DFT results

Compound & Space group & Case & Functional & Result \\
\hline
WAl$_6$ & Cmcm, no. 63 & - & r2SCAN meta-GGA & states at the Fermi level 0.36 per eV per atom \\
Ba2GaGeN & P21/m & electrons & HSE06 + SOC & Seebeck coefficient at 300 K (doping 1e+18 per cm³) -482 μV/K; Seebeck coefficient at 300 K (doping 1e+19 per cm³) -288 μV/K; Seebeck coefficient at 300 K (doping 1e+20 per cm³) -114 μV/K; Seebeck coefficient at 300 K (doping 1e+21 per cm³) -27 μV/K \\